DFT results

With r2SCAN, we obtain for Ti3NiAl3Si2 (P-62m) a log moment slope with log volume of 2.51 and a hydrostatic bulk modulus of 142 GPa.
With r2SCAN, we obtain for monoclinic Ba-La-Ir compound BaLa₈Ir₅ (No. 12) a states at the Fermi level per eV per atom of its element (Ba 5d) of 1.08, a states at the Fermi level per eV per atom of its element (La 5d) of 0.71, a states at the Fermi level per eV per atom of its element (La 4f) of 0.061 and a states at the Fermi level per eV per atom of its element (Ir 5d) of 0.12.
Calculations on Cr3Rh4 (C2/m) with r2SCAN yield a mean field temperature of 1230 K, a Curie Weiss temperature of -1030 K and a magnon bandwidth of 341 meV.
With r2SCAN, we obtain for hexagonal Ag-In compound Ag₃In₅ (No. 193) an interband ε2 (0.5 eV) of 200, an interband ε2 (0.75 eV) of 105, an interband ε2 (1 eV) of 81, an interband ε2 (1.25 eV) of 47, an interband ε2 (1.5 eV) of 34 and an interband ε2 (2 eV) of 17.
Calculations on rhombohedral magnesium manganese tungsten oxide Mg₂MnWO₆ (No. 146) with r2SCAN+U yield a calculated least direct gap of 2.49 eV and a calculated band gap with spin-orbit coupling of 2.32 eV.
Calculations on monoclinic strontium nickel boride Sr₂Ni₅B₄ (No. 12) with r2SCAN yield an elastic constant (C46) of -14.6 GPa.
Calculations on negative charge carriers (e⁻) in orthorhombic MgSiAsP (No. 24) with r2SCAN+SOC yield a Seebeck coefficient at 300 K (doping 1e+18 per cm³) of -360 μV/K, a Seebeck coefficient at 300 K (doping 1e+19 per cm³) of -175 μV/K and a Seebeck coefficient at 300 K (doping 1e+20 per cm³) of -72 μV/K.
Calculations on tetragonal La-Pd-Zn compound LaPd₄Zn₂ (No. 139) with PET-OMat-S (machine-learned potential) yield a bulk modulus of 109 GPa.
Calculations on triclinic Na₄TeO₅ (No. 2) with r2SCAN yield a shear modulus of 45 GPa and a Young's modulus of 110 GPa.
Calculations on orthorhombic Zn-Ga-Al compound Zn₂Ga₃Al₂ (No. 71) with r2SCAN yield an interband ε2 (0.5 eV) of 118, an interband ε2 (0.75 eV) of 118, an interband ε2 (1 eV) of 85, an interband ε2 (1.25 eV) of 59, an interband ε2 (1.5 eV) of 54 and an interband ε2 (2 eV) of 33.
Calculations on triclinic silver lead copper bromide Ag₂PbCuBr₆ (No. 1) with HSE06 yield a calculated least direct gap of 0.86 eV.
Calculations on LiBeBO3 (P-1) with r2SCAN shifted to the HSE06 gap yield a refractive index at long wavelengths of 1.60, an electronic permittivity of 2.55, a refractive index at 589 nm of 1.61, a birefringence at long wavelengths of 0.065, a birefringence at 589 nm of 0.067 and a Abbe number of 85.
Calculations on orthorhombic cesium cadmium gold sulfide CsCdAuS₂ (1 1 1) (No. 67) (outermost layer a half layer of Cs, subsurface a half layer of Au, a half layer of Cs and Cd) with r2SCAN+rVV10 yield an outer atoms move out from slab middle (Cs) of -0.33 Å.
Calculations on tetragonal gold fluoride AuF (No. 139) with LDA yield a lowest optical phonon at the zone centre (negative if imaginary) of -31.20 cm⁻¹.
Calculations on a crystalline Ir₃W/a-Al₂O₃ stack, with 7 interfacial O atoms per nm² with r2SCAN (remark: a learned potential made the glass; this method failed its lab check) yield an effective work function of 6.316 eV.
Calculations on orthorhombic silver platinum rhodium oxide AgPtRhO₄ (No. 74) (calculated at 300 K) with r2SCAN yield a cubic forces at classical thermal displacements percent of harmonic of 14, a four phonon percent of heat carrying phonons scattering of 6 and a tunnelling percent of conductivity of 4.
With BEEF-vdW, we obtain for monoclinic Al₃GaPAs₃ (No. 8) (remark: doubtful: it includes the strain energy of another functional's geometry) an energy of formation of -0.5 eV per atom.
Calculations on rhombohedral sodium thallium indium chloride Na₂TlInCl₆ (No. 146) with r2SCAN+rVV10 yield an electron mass (in the ab plane) of 2.9 m_e and an electron mass (along c) of 2.3 m_e.
Calculations on Co9S8 (Fm-3m) with r2SCAN yield a calculated band gap of 0.0 eV. Experimentally, Co9S8 (Fm-3m) has a band gap of 0 eV (metallic, no gap).
With r2SCAN+rVV10, we obtain for Na₂S(111) [Fm3̄m] grown on MoSe₂(0001) [P6₃/mmc] a work of separation of 0.287 J/m², a shortest distance across of 3.00 Å and an interface dipole of -0.803 eV.
With r2SCAN, we obtain for NaBiCd2F8 (I4/mmm) an electrons per atom (filled shells, Bi 6s) of 1.9, a band centre from the valence band top (filled shells, Bi 6s) of -6.99 eV, an electrons per atom (filled shells, Bi 6p) of 0.9, a band centre from the valence band top (filled shells, Bi 6p) of -3.74 eV, an electrons per atom (filled shells, Cd 4d) of 10 and a band centre from the valence band top (filled shells, Cd 4d) of -5.60 eV.
Calculations on rhombohedral tin bismuth antimonide Sn₄BiSb₂ (No. 166) with r2SCAN+rVV10 yield an interband ε2 (0.5 eV) of 82, an interband ε2 (0.75 eV) of 198, an interband ε2 (1 eV) of 126, an interband ε2 (1.25 eV) of 70, an interband ε2 (1.5 eV) of 48 and an interband ε2 (2 eV) of 19.
With r2SCAN, we obtain for Y6SnAs3S2 (C2/m) an elastic constant (C46) of -6.8 GPa.
With r2SCAN, we obtain for trigonal lead zirconium titanium oxide Pb₃Zr₂TiO₉ (No. 156) an energy of formation of -2.6 eV per atom.
With r2SCAN+rVV10, we obtain for monoclinic cesium gold chloride CsAuCl₄ (No. 15) an elastic constant (C46) of -1.0 GPa.
With r2SCAN+rVV10, we obtain for P63/mmc Li3P(0001) on Pnma GeS(100) a work of separation of 0.530 J/m², a shortest distance across of 2.36 Å and an interface dipole of -1.85 eV.
Calculations on a sulfur vacancy in monoclinic platinum tin sulfide Pt₂SnS₆ (No. 12) (4i position, fractional coordinates 0.33, 0, 0.9) with r2SCAN+rVV10 with HSE06 band edges (remark: further charges may be stable) yield a zero phonon line (hole capture at charge 0) of 1.18 eV, a relaxation energy (hole capture at charge 0) of 0.35 eV, a mean phonon energy (hole capture at charge 0) of 16 meV, a lower bound on the Huang Rhys factor (hole capture at charge 0) of 21.6, a classical barrier to nonradiative capture (hole capture at charge 0) of 0.49 eV and an emission peak if radiative (hole capture at charge 0) of 0.83 eV.
Calculations on rhombohedral B₅P₃Sb₂ (No. 160) (+2% equibiaxial strain in (0001)) with PBEsol yield an energy relative to the unstrained cell of 11.38 meV/atom and a mean in-plane stress, positive in tension of 6.276 GPa.
Calculations on hexagonal Au-Zn compound AuZn₅ (No. 189) with HSE06 (remark: without LO-TO splitting) yield a top optical phonon of 201 cm⁻¹.
Calculations on the (010) surface of RbH2PO3 (P21/c) (ending in half a plane of H over O (out of H2O), RbO, P, O, 2 H (out of H2O), O, half a plane of H and RbO, from the bulk band edges) with r2SCAN yield a surface electron affinity of -0.7 eV.
With r2SCAN, we obtain for trigonal TlGd(SeO₄)₂ (No. 164) an effective density of valence states at 300 K of 1.9e+21 per cm³, a distance to the next valence band of its spin of 0.00 eV and a distance to the valence top of the other spin of 0.00 eV.
Calculations on monoclinic MoP₄O₁₂ (No. 15) with HSE06 yield a calculated band gap of 2.2 eV.